crystal & method & result \\
\hline
P2/c GdTaO4(010) on Fd-3m C(111) & r²SCAN+rVV10 & smallest cross-interface atomic separation 1.42 angstrom \\
cubic cobalt disilicide (111) on orthorhombic Ba3P4(010) & r²SCAN+rVV10 & smallest cross-interface atomic separation 2.32 angstrom; interface dipole (ID) 2.21 eV \\
cubic ruthenium aluminide (110) on orthorhombic lanthanum scandate (001) & r²SCAN+rVV10 & smallest cross-interface atomic separation 1.90 angstrom; interface dipole (ID) 1.78 eV \\
cubic tantalum nitride (100) on cubic zirconia(111) & r²SCAN+rVV10 & smallest cross-interface atomic separation 2.07 angstrom; interface dipole (ID) -0.03 eV \\
Im-3m Na(111) on P63/mmc Pt2Si3(0001) & r²SCAN+rVV10 & smallest cross-interface atomic separation 2.93 angstrom; V_CPD -1.75 eV \\
tetragonal tantalum dioxide (110) on rhombohedral bismuth selenide (0001) & r²SCAN+rVV10 & smallest cross-interface atomic separation 2.56 angstrom; interface dipole (ID) -1.11 eV \\
β-W(111) on hexagonal SrIn2P2(0001) & r²SCAN+rVV10 & smallest cross-interface atomic separation 2.67 angstrom; interface dipole (ID) 0.533 eV \\
cubic titanium nitride (100) on α-B6O(10-11) & r²SCAN+rVV10 & smallest cross-interface atomic separation 1.61 angstrom; interface dipole (ID) -2.76 eV \\
Fm-3m Cu(100) on Pmc21 AlGaN2(010) [wurtzite (10-10)] & r²SCAN+rVV10 & smallest cross-interface atomic separation 1.97 angstrom; interface dipole (ID) -0.0284 eV \\
bcc tantalum(110) on monoclinic InGa3N4(010) [wurtzite (11-20)] & r²SCAN+rVV10 & smallest cross-interface atomic separation 1.97 angstrom; interface dipole (ID) 0.68 eV \\
cubic scandium antimonide (100) on orthorhombic barium magnesium fluoride (010) & r²SCAN+rVV10 & smallest cross-interface atomic separation 2.26 angstrom; interface dipole (ID) 1.44 eV \\
monoclinic Ta2Se3(10-1) on tetragonal hafnium oxide (100) & r²SCAN+rVV10 & smallest cross-interface atomic separation 2.16 angstrom; interface dipole (ID) 1.73 eV \\
Im-3m W(110) on R-3m KTbS2(0001) & r²SCAN+rVV10 & smallest cross-interface atomic separation 3.67 angstrom; interface dipole (ID) 2.86 eV \\
tetragonal copper dialuminide (110) on α-BiNbO4(010) & r²SCAN+rVV10 & smallest cross-interface atomic separation 1.74 angstrom; interface dipole (ID) 1.21 eV \\
hexagonal Hf3Al3C5(0001) on cubic zinc selenide (110) & r²SCAN+rVV10 & smallest cross-interface atomic separation 2.37 angstrom; interface dipole (ID) -1.47 eV \\
Pa-3 PdSb2(100) on Fm-3m CrN(100) & r²SCAN+rVV10 & smallest cross-interface atomic separation 2.74 angstrom; interface dipole (ID) 0.608 eV \\
tetragonal tantalum arsenide (001) on bcc tantalum(110) & r²SCAN+rVV10 & smallest cross-interface atomic separation 2.62 angstrom \\
P63/mmc TaS2(0001) on P4/nbm BaAl2Te4(100) & r²SCAN+rVV10 & smallest cross-interface atomic separation 3.43 angstrom; interface dipole (ID) 0.608 eV \\
fcc silver(111) on monoclinic nickel phosphorus trisulfide (001) & r²SCAN+rVV10 & smallest cross-interface atomic separation 2.86 angstrom; interface dipole (ID) -0.292 eV \\
monoclinic CaGa4O7(20-1) on monoclinic Ga4GeO8(20-1) & r²SCAN+rVV10 & smallest cross-interface atomic separation 1.94 angstrom; interface dipole (ID) -1.34 eV \\
Fm-3m TbTe(100) on R3m BaTiO3(11-20) & r²SCAN+rVV10 & smallest cross-interface atomic separation 2.10 angstrom; interface dipole (ID) -0.239 eV \\
cubic TmAu(100) on γ-AgI(110) & r²SCAN+rVV10 & smallest cross-interface atomic separation 2.87 angstrom; interface dipole (ID) -1.05 eV \\
Fm-3m NiSi2(111) on P-3m1 TiS2(0001) & r²SCAN+rVV10 & smallest cross-interface atomic separation 2.31 angstrom; interface dipole (ID) -1.04 eV \\
tetragonal CoPt(001) on rhombohedral yttrium oxyfluoride (0001) & r²SCAN+rVV10 & smallest cross-interface atomic separation 2.22 angstrom; interface dipole (ID) 0.92 eV \\